Computed values

Q: What does PBEsol+DMFT give for rhombohedral Co4 Ni1 S8 V1 in R3m, No. 160 (under biaxial strain of +3% in the (0001) plane)?
A: The largest lasting moment of a d shell in the paramagnet is 1.669 μB and the largest instantaneous moment of a d shell is 1.972 μB.

Q: What does r²SCAN give for monoclinic Ag2 S2 Se2 Si1 Sr1 in C2, No. 5?
A: The mean longitudinal polar phonon is 20 meV.

Q: What does r²SCAN give for hexagonal Ge2 Mn3 Si1 Zr3 in P-62m, No. 189?
A: The formation energy is -0.7 eV per atom.

Q: What does r²SCAN+rVV10 give for monoclinic Np3 Rb3 Se8 Sn1 in P2/m, No. 10?
A: The band centre from the Fermi level (filled shells, Sn 5s) is -6.30 eV, the electrons per atom (filled shells, Sn 5p) is 1.8, the electrons per atom (filled shells, Se 4p) is 4.7 and the band centre from the Fermi level (filled shells, Se 4p) is -2.59 eV.

Task: estimate the r²SCAN result for cubic Pt3 Th1 in Pm-3m, No. 221.
Answer: magnetic moment 0.0 μB per atom

Task: estimate the LDA result for a (001)-oriented orthorhombic Ag1 Sr2 surface in Pnma, No. 62 (t_film = 11.1 Å).
Answer: density of states within about 0.2 eV of the Fermi level 0.638 states/eV per atom

Task: estimate the r²SCAN's bands fitted to HSE06's (with spin-orbit coupling) result for Sr3Al2P4 in C2/c.
Answer: band gap of the bands used, in HSE06 with spin-orbit coupling 1.95 eV

Q: What does r²SCAN+rVV10 and r²SCAN give for monoclinic Ag2 Cd1 S1 Se3 Si1 in Cm, No. 8 (remark: signs depend on the cell's orientation)?
A: The piezoelectric stress coefficient (e11) is 0.02 C/m², the piezoelectric stress coefficient (e12) is -0.09 C/m², the piezoelectric stress coefficient (e13) is -0.05 C/m², the piezoelectric stress coefficient (e15) is -0.29 C/m², the piezoelectric stress coefficient (e24) is 0.25 C/m² and the piezoelectric stress coefficient (e26) is 0.00 C/m².

Q: What does HSE06 give for monoclinic B2 Na2 O10 Te1 Tm2 in P2_1/c, No. 14 (remark: 4f levels left out)?
A: The theoretical band gap is 5.1 eV.

Q: What does r²SCAN + spin-orbit coupling give for BiCuMo2O8 in P1 (remark: The undoped crystal's own electrons and holes change the coefficient by 10 μV/K or more up to 10¹⁸ per cm³ at 600 K and up to 10²⁰ at 900 K, and the second set's often at heavier doping and lower temperature too. Those values, of which some even have their sign reversed, hang on the gap, and on giving electrons and holes the same relaxation time. r2SCAN usually makes a gap too narrow. HSE06 gives these bands a gap of 1.65 eV; The holes are so heavy that they may hop rather than move in bands, which the calculation assumes)?
A: The undoped Seebeck coefficient with scattering by density of states (600 K) is -615 μV/K and the undoped Seebeck coefficient with scattering by density of states (900 K) is -407 μV/K.

Q: What does r²SCAN+U+rVV10 give for MnSn2F6 in C2/c?
A: The Curie Weiss temperature is 0.85 K.

Task: estimate the HSE06 + spin-orbit coupling result for electrons in layered antiperovskite Li7O2Br3 in I4/mmm.
Answer: highest power factor over relaxation time (300 K) 8.7 ×10¹⁰ W/(m K² s), highest power factor over relaxation time (600 K) 27 ×10¹⁰ W/(m K² s) and highest power factor over relaxation time (900 K) 46 ×10¹⁰ W/(m K² s)